DFT results

Compound	Case	Method	Remark	Result
Si40N40O20 glass	Pt-on-Si substitution	hybrid DFT (HSE06)	this method missed its lab check in oxides; a learned potential made the glass	spread (1σ) across sites of the vertical defect level above Ev for charge 0 to -1 0.47 eV; spread (1σ) across sites of the vertical defect level above Ev for charge -1 to 0 0.24 eV; spread (1σ) across sites of the vertical defect level above Ev for charge -1 to -2 0.31 eV; spread (1σ) across sites of the vertical defect level above Ev for charge -2 to -1 0.65 eV
a-InGaZnO4	As_In	hybrid DFT (HSE06)	this method missed its lab check; a learned potential made the glass	spread (1σ) across sites of the vertical defect level above Ev for charge +1 to +2 0.40 eV; spread (1σ) across sites of the vertical defect level above Ev for charge 0 to +1 0.19 eV